Computed values

r2SCAN+rVV10 predicts that Ba2HOAt (C2/m) (T/K = 300) has a cubic-to-harmonic force ratio in percent at classical thermal displacements of 20, a four-phonon percentage of the total scattering rate of heat-carrying phonons of 12 and a percentage of lattice thermal conductivity from wave-like tunnelling of 6. r²SCAN gives yttrium tantalum nitride (YTaN) (Cmcm) a magnetic moment of 0.00 Bohr magnetons per atom. r²SCAN gives intermetallic VNiIrGa (I-4m2) a lightness (L*) of 79, a CIELAB a* of -2, a CIELAB yellow-blue coordinate b* of -2 and a C* of 3. r2SCAN+rVV10 predicts that Ir(111) deposited on CaSnO3(001) (remark: this method failed a lab check: a work of adhesion's change between two substrates) has a work of interfacial separation per unit area of 1.83 J m⁻², a work of adhesion (limited to the metal's work of cohesion) of 1.83 J m⁻² and a Young contact angle θY of 112 degrees. r2SCAN+rVV10 gives bismuth protactinium sulfide (BiPaS4) (C2/m) a dNN(Pa–S) of 2.60 Å and a dNN(Bi–S) of 2.81 Å. r2SCAN+rVV10 gives rubidium scandium telluride (RbSc5Te8) (C2/m) an enthalpy of formation of -1.47 eV atom⁻¹. r²SCAN gives RbPuO4 (P21/c) an E_hull of 0.0 meV/atom, a cohesive energy Ec of 4.97 eV atom⁻¹, a ρ of 6.42 g/cm3 and a heat of formation with spin-orbit effects included of -2.490 eV atom⁻¹. r²SCAN gives intermetallic CrFe4Rh5 (P4/mmm) a Drude plasma energy ħΩ_p of 3.67 eV, a Fermi velocity vF (rms) of 3.24 ×10⁵ m/s, a ρλ of 15.0 ×10⁻¹⁶ Ω m², a lowest plasma frequency ωp of 3.07 eV, a max. plasma freq. of 3.94 eV and an electrical resistivity times electron mean free path (ρ·λ) for transport along the best axis of 12.2 ×10⁻¹⁶ Ω m². r2SCAN+rVV10 predicts that cesium ytterbium gallium sulfide (CsYbGaS3) (Cmcm) has a current spin polarisation P of 29 %. r²SCAN predicts that Ca(OH)At (C2/m) has a mh* along b of 0.29 m_e, an effective mass of holes at 2° to the bc-plane normal of 3.9 m_e and a hole mass 2° off the c-axis of 5.6 m_e. HSE06 predicts that cesium lutetium bismuth sulfide (Cs2Lu2Bi2S) (I4/mmm) (uniaxial strain ε = +2.4% along [100]) has a DOS within ~0.2 eV of EF of 0.192 states/eV per atom. r2SCAN+rVV10 predicts that YTe2S (Cmcm) has an enthalpy of formation of -1.29 eV atom⁻¹. r2SCAN+rVV10 gives C8H16HgMnN12S8 (I-4) a conduction-band density-of-states effective mass of 5.7 m_e, a NC (300 K) of 3.4e+20 per cm³, a ΔE to next CB (same spin) of 0.41 eV, a spin splitting between the conduction band edges of 0.01 eV, a hole effective mass of 37 m_e and a hole density-of-states effective mass of 7.5 m_e. HSE06 + SOC predicts that holes in BABF (P-62c) (remark: The holes are so heavy that they may hop rather than move in bands, which the calculation assumes) has a (PF/τ)_max (300 K) of 22 ×10¹⁰ W/(m K² s), a (PF/τ)_max (600 K) of 24 ×10¹⁰ W/(m K² s) and a (PF/τ)_max (900 K) of 23 ×10¹⁰ W/(m K² s). In the lab, ZrS2 (P-3m1) shows a density of 3.87 g/cm³ (hexagonal) and a cohesive energy of 5.98 eV per atom (heats of formation). r²SCAN gives 1T-zirconium disulfide a ρ of 3.58 g/cm3, a decomposition energy ΔEd (compound minus competing phases) of -62 meV/atom and a cohesive energy Ec of 5.66 eV atom⁻¹. r²SCAN gives copper nickel sulfide (Cu3Ni3S8) (R-3m) a nickel electric field gradient (Vzz) of -1.80 ×10²¹ V/m², an asymmetry parameter η of the Ni EFG tensor of 0.29, a magnitude of e²qQ/h at the Ni site of 7.05 MHz and a highest pure quadrupole resonance frequency of nickel of 3.58 MHz. HSE06 predicts that orthorhombic zinc tantalate (131) (2 O termination above O and 2 O, from the bulk band edges) has a valence band maximum below the vacuum level of 8.51 eV. r2SCAN+rVV10 with HSE06 band edges gives a CdP2(010) (Pna21)/HfO2(10-1) (P21/c) heterostructure a valence band offset (CdP2 relative to HfO2) of 3.55 eV and a conduction band offset (CdP2 relative to HfO2) of 7.78e-05 eV. r2SCAN+rVV10 gives intermetallic Ca2InBi6 (C2/m) a calcium 3d density of states at the Fermi energy per eV per calcium atom of 0.27, an indium 5s density of states at the Fermi energy per eV per indium atom of 0.15, an indium 5p density of states at the Fermi energy per eV per indium atom of 0.17, a bismuth 6s density of states at the Fermi energy per eV per bismuth atom of 0.026 and a bismuth 6p density of states at the Fermi energy per eV per bismuth atom of 0.45. HSE06 predicts that IrTeI (P21/m) has a computed Eg^dir of 1.54 eV, a computed energy gap including spin-orbit interaction of 1.27 eV and a computed direct gap Eg,dir with spin-orbit coupling included of 1.42 eV. r2SCAN+U+rVV10 predicts that molybdenum oxytribromide (P21/c) has an E_hull of 17 meV/atom and a ρ of 4.59 g/cm3. r2SCAN+rVV10 predicts that Sn–Ga–Zn–O glass (23.9 at.% Sn, 9.6 at.% Ga, 2.1 at.% Zn and 64.3 at.% O) (remark: a learned potential made the glass) has a mass density of 6.278 g/cm3, a Young's modulus of 129.521 GPa, a mean cation coordination number of 5.546, an average bond length of 2.029 Å and an energy of formation from the elements of -1.795 eV atom⁻¹. r²SCAN gives Ba2AgGe3 (Fmmm) a real part of the relative permittivity at 633 nm of 6.8 and an ε2 at 633 nm of 15. r2SCAN+D3(BJ) predicts that POFCl2 (P21/c) has an enthalpy of formation of -1.72 eV atom⁻¹.